First-principles data

Within r2SCAN+rVV10, Sc2NCl2 (space group R-3m) is found to have a total magnetic moment of 0.00 μB per formula unit. Cs3LiSi5 (space group P4mm, no. 99) was studied in r²SCAN, where its magnetic moment equals 0.00 μB/formula unit. LiNb13O33 (space group C2/m, no. 12) was studied in r2SCANh, where its net magnetic moment equals 0.00 μB/formula unit. Within GGA-PBE, PtPdCo2 (space group C2/m, no. 12) (remark: another spin order may be lower) is found to have a total spin moment of 4.26 μB/formula unit. Ni3MnCl8 (space group R-3m, no. 166) was studied in r2SCAN+U (remark: the magnetic order is undecided), where its total spin moment per formula unit equals 0.00 μB. Within optB86b-vdW, O2H5Br (space group Pm) is found to have a net moment of 0.00 μB/formula unit. Within HSE, BaSr2Mg2Cu2As2P2 (space group P-31m) is found to have a magnetic moment of 0.00 μB per formula unit. Within HSEsol, Cd31SnSe24S8 (space group Cm, no. 8) is found to have a net magnetic moment per f.u. of 0.00 μB. Within r2SCAN+U+rVV10, CsTl2MoCl8 (space group P2/m, no. 10) is found to have a net moment per formula unit of 0.00 μB. Within r2SCAN+rVV10, AgTa3S6 (space group P-62m) is found to have a magnetic moment per formula unit of 0.00 μB. Within r2SCAN+rVV10, ZnSi(OH)6 (space group R3) is found to have a total moment μ_tot of 0.00 μB per formula unit. EuSc22HfTe12Se24 (space group Pmm2, no. 25) was studied in r2SCAN+rVV10 (remark: the magnetic order is undecided), where its magnetic moment per formula unit equals 6.99 μB.